First-principles data

With r2SCAN, we obtain for ScCu (space group Cmcm) a PDOS(EF) of scandium 3d orbitals per eV per atom of Sc of 1.06 and a PDOS(EF) of copper 3d orbitals per eV per atom of Cu of 0.064.
Calculations on VNiPd4 (space group C2/m) with r2SCAN yield a PDOS(EF) of vanadium 3d orbitals per eV per atom of V of 1.48, a PDOS(EF) of nickel 3d orbitals per eV per atom of Ni of 1.29 and a PDOS(EF) of palladium 4d orbitals per eV per atom of Pd of 0.44.
Calculations on PbPd2O4 (space group I41/a) with r2SCAN yield a PDOS(EF) of lead 6s orbitals per eV per atom of Pb of 0.22, a PDOS(EF) of lead 6p orbitals per eV per atom of Pb of 0.020, a PDOS(EF) of palladium 4d orbitals per eV per atom of Pd of 0.87 and a PDOS(EF) of oxygen 2p orbitals per eV per atom of O of 0.24.
Calculations on La8CN3 (space group C2/m) with r2SCAN+rVV10 yield a PDOS(EF) of lanthanum 5d orbitals per eV per atom of La of 0.53, a PDOS(EF) of lanthanum 4f orbitals per eV per atom of La of 0.067, a PDOS(EF) of carbon 2p orbitals per eV per atom of C of 0.098 and a PDOS(EF) of nitrogen 2p orbitals per eV per atom of N of 0.066.
With r2SCAN, we obtain for Y2Rh9B6 (space group P6/mmm) a PDOS(EF) of yttrium 4d orbitals per eV per atom of Y of 0.23, a PDOS(EF) of rhodium 4d orbitals per eV per atom of Rh of 0.17 and a PDOS(EF) of boron 2p orbitals per eV per atom of B of 0.098.
Calculations on La2Ni2GeP (space group P-6m2) with r2SCAN yield a PDOS(EF) of lanthanum 5d orbitals per eV per atom of La of 0.37, a PDOS(EF) of lanthanum 4f orbitals per eV per atom of La of 0.056, a PDOS(EF) of nickel 3d orbitals per eV per atom of Ni of 0.58, a PDOS(EF) of germanium 4s orbitals per eV per atom of Ge of 0.011, a PDOS(EF) of germanium 4p orbitals per eV per atom of Ge of 0.61 and a PDOS(EF) of phosphorus 3p orbitals per eV per atom of P of 0.21.
Calculations on Y4Fe4Co12B3C (space group P-6m2) with r2SCAN yield a PDOS(EF) of yttrium 4d orbitals per eV per atom of Y of 0.34, a PDOS(EF) of iron 3d orbitals per eV per atom of Fe of 0.44, a PDOS(EF) of cobalt 3d orbitals per eV per atom of Co of 1.17, a PDOS(EF) of boron 2p orbitals per eV per atom of B of 0.18 and a PDOS(EF) of carbon 2p orbitals per eV per atom of C of 0.20.
Calculations on CrNiP2 (space group Pmc21) with r2SCAN yield a PDOS(EF) of chromium 3d orbitals per eV per atom of Cr of 0.55, a PDOS(EF) of nickel 3d orbitals per eV per atom of Ni of 0.30 and a PDOS(EF) of phosphorus 3p orbitals per eV per atom of P of 0.13.
With r2SCAN, we obtain for Mg8Ag2Au (space group C2/m) a PDOS(EF) of silver 4d orbitals per eV per atom of Ag of 0.021 and a PDOS(EF) of gold 5d orbitals per eV per atom of Au of 0.035.
Calculations on MgB (space group R-3m) with r2SCAN yield a PDOS(EF) of boron 2p orbitals per eV per atom of B of 0.25.
With r2SCAN, we obtain for Tm3Ru (space group Pnma) a PDOS(EF) of thulium 5d orbitals per eV per atom of Tm of 0.53 and a PDOS(EF) of ruthenium 4d orbitals per eV per atom of Ru of 0.23.
With r2SCAN, we obtain for LaAuGa2Al (space group Imm2) a PDOS(EF) of lanthanum 5d orbitals per eV per atom of La of 0.39, a PDOS(EF) of lanthanum 4f orbitals per eV per atom of La of 0.066, a PDOS(EF) of gold 5d orbitals per eV per atom of Au of 0.051, a PDOS(EF) of gallium 4s orbitals per eV per atom of Ga of 0.024, a PDOS(EF) of gallium 4p orbitals per eV per atom of Ga of 0.16 and a PDOS(EF) of aluminum 3p orbitals per eV per atom of Al of 0.19.
With r2SCAN, we obtain for anti-cotunnite Mg2Sn a PDOS(EF) of tin 5s orbitals per eV per atom of Sn of 0.012 and a PDOS(EF) of tin 5p orbitals per eV per atom of Sn of 0.39.
Calculations on RuRh2Al3 (space group P4/mmm) with r2SCAN yield a PDOS(EF) of ruthenium 4d orbitals per eV per atom of Ru of 0.58, a PDOS(EF) of rhodium 4d orbitals per eV per atom of Rh of 0.28 and a PDOS(EF) of aluminum 3p orbitals per eV per atom of Al of 0.10.
With r2SCAN, we obtain for SrYMg2 (space group P4/mmm) a PDOS(EF) of strontium 4d orbitals per eV per atom of Sr of 0.81 and a PDOS(EF) of yttrium 4d orbitals per eV per atom of Y of 1.27.
With r2SCAN, we obtain for Mg3Pd2Sn2 (space group C2/m) a PDOS(EF) of palladium 4d orbitals per eV per atom of Pd of 0.16, a PDOS(EF) of tin 5s orbitals per eV per atom of Sn of 0.059 and a PDOS(EF) of tin 5p orbitals per eV per atom of Sn of 0.44.
With r2SCAN, we obtain for ScPt4 (space group Imma) a PDOS(EF) of scandium 3d orbitals per eV per atom of Sc of 0.21 and a PDOS(EF) of platinum 5d orbitals per eV per atom of Pt of 0.61.
Calculations on Mo5NiRh6 (space group Immm) with r2SCAN yield a PDOS(EF) of molybdenum 4d orbitals per eV per atom of Mo of 0.71, a PDOS(EF) of nickel 3d orbitals per eV per atom of Ni of 0.84 and a PDOS(EF) of rhodium 4d orbitals per eV per atom of Rh of 0.44.
With r2SCAN, we obtain for MgZr2Co2 (space group P4/mbm) a PDOS(EF) of zirconium 4d orbitals per eV per atom of Zr of 1.16 and a PDOS(EF) of cobalt 3d orbitals per eV per atom of Co of 0.86.
With r2SCAN, we obtain for ZrRu5Al4 (space group P4/mmm) a PDOS(EF) of zirconium 4d orbitals per eV per atom of Zr of 0.28, a PDOS(EF) of ruthenium 4d orbitals per eV per atom of Ru of 1.13 and a PDOS(EF) of aluminum 3p orbitals per eV per atom of Al of 0.23.
With r2SCAN, we obtain for Fe3Al2Ge (space group P63/mmc) a PDOS(EF) of iron 3d orbitals per eV per atom of Fe of 0.49, a PDOS(EF) of aluminum 3p orbitals per eV per atom of Al of 0.10, a PDOS(EF) of germanium 4s orbitals per eV per atom of Ge of 0.008 and a PDOS(EF) of germanium 4p orbitals per eV per atom of Ge of 0.15.
Calculations on Hf2Co2Pt (space group P4/mbm) with r2SCAN yield a PDOS(EF) of hafnium 5d orbitals per eV per atom of Hf of 0.71, a PDOS(EF) of cobalt 3d orbitals per eV per atom of Co of 0.48 and a PDOS(EF) of platinum 5d orbitals per eV per atom of Pt of 0.17.
Calculations on Mg3Ag (space group P63/mmc) with r2SCAN yield a PDOS(EF) of silver 4d orbitals per eV per atom of Ag of 0.022.
Calculations on Ni2Cu (space group P-3m1) with r2SCAN yield a PDOS(EF) of nickel 3d orbitals per eV per atom of Ni of 1.45 and a PDOS(EF) of copper 3d orbitals per eV per atom of Cu of 0.18.